| compound | space group | system | method | remark | result |
|---|---|---|---|---|---|
| Ga₅NPAs₃ (010) surface | Cm | 7.6 Å film | SG4 | doubtful: it includes the strain energy of another functional's geometry | surface energy 0.60 J/m² |
| Y4RhIn | F-43m | - | DFT-r2SCAN | - | interband ε2 (3 eV) 11; interband ε2 (5 eV) 6.6 |